Simulation summary

With r2SCAN, we obtain for HfZrPt₂ (space group No. 38) a hyperbolic spectral bandwidth Δ(ħω) of 0.00 eV and an average imaginary part of the interband relative permittivity (800–2500 nm) of 41.
Calculations on Y₆Zn₂Bi (space group No. 71) with r2SCAN yield a hyperbolic spectral bandwidth Δ(ħω) of 0.00 eV and an average imaginary part of the interband relative permittivity (800–2500 nm) of 37.
With r2SCAN, we obtain for Ca₂MgIn₅ (space group No. 139) a hyperbolic spectral bandwidth Δ(ħω) of 0.00 eV and an average imaginary part of the interband relative permittivity (800–2500 nm) of 61.
With r2SCAN, we obtain for SrCaAu₃ (space group No. 63) a hyperbolic spectral bandwidth Δ(ħω) of 0.00 eV and an average imaginary part of the interband relative permittivity (800–2500 nm) of 20.
With r2SCAN, we obtain for Mg₂RhPd₂Zn₅ (space group No. 127) a hyperbolic spectral bandwidth Δ(ħω) of 0.00 eV and an average imaginary part of the interband relative permittivity (800–2500 nm) of 27.
Calculations on BaCaAu4 (space group P6/mmm) with r2SCAN yield a hyperbolic spectral bandwidth Δ(ħω) of 0.00 eV and an average imaginary part of the interband relative permittivity (800–2500 nm) of 15.
Calculations on NiAu₅In₄ (space group No. 12) with r2SCAN yield a hyperbolic spectral bandwidth Δ(ħω) of 0.00 eV and an average imaginary part of the interband relative permittivity (800–2500 nm) of 51.